Calculated properties

Formula  Space group  Case  Method  Remark  Result
Fe₂BP₃O₁₂  P6₃/m, No. 176  -  BLYP  in its own antiferromagnetic order  magnetic moment per atom 0.00 Bohr magnetons per atom
RbNa3Ga4Se6  C2/m  -  r2SCAN+rVV10  -  distance to the convex hull 28 meV atom⁻¹; energy of cohesion 3.32 eV per atom; ρ 4.24 g/cm³
Ni7Ga  Fm-3m  -  r2SCAN meta-GGA  -  modulus of elasticity in shear 92 GPa
YAgTe2  P-421m  holes  HSE06 + SOC  -  peak τ-scaled power factor σS²/τ at room temperature 5.7 ×10¹⁰ W/(m K² s); peak τ-scaled power factor σS²/τ at 600 K 20 ×10¹⁰ W/(m K² s); peak τ-scaled power factor σS²/τ at 900 K 42 ×10¹⁰ W/(m K² s)